AgLaO2 (R-3m) was studied in r2SCAN, where its formation energy per atom equals -2.4 eV/atom.
Within SevenNet-l3i5 (machine-learned potential), Hf4C3N (Pm-3m) is found to have a formation energy per atom of -1.3 eV/atom.
Al4InAsSb4 (R3m) was studied in HSE06, where its formation energy per atom equals -0.3 eV/atom.
Within r2SCAN, PtBaSi3 (I4mm) is found to have a formation energy per atom of -0.6 eV/atom.
chalcopyrite ZnGeP2 was studied in LDA, where its formation energy per atom equals -0.2 eV/atom. When it is measured, the formation enthalpy is -96.7 kJ/mol, or -0.251 eV/atom.
Within r2SCAN, In4Pt3RhBa2 (P-4m2) is found to have a formation energy per atom of -0.7 eV/atom.
BaSiTe3 (C2/m) was studied in HSE06, where its formation energy per atom equals -0.9 eV/atom.
NiTi2Te4 (C2/m) was studied in r2SCAN, where its formation energy per atom equals -0.6 eV/atom.
RhNbGe (F-43m) was studied in HSEsol, where its formation energy per atom equals -0.8 eV/atom.
Bi6O8S5 (P-1) (non-spin-polarized) was studied in r2SCAN+rVV10, where its formation energy per atom equals -1.1 eV/atom.
Mg5La3Ca (P-6m2) was studied in r2SCAN, where its formation energy per atom equals -0.1 eV/atom.
ordered Sn0.5Si0.5P (I-42d) was studied in RPA@r2SCAN, where its formation energy per atom equals 0.1 eV/atom.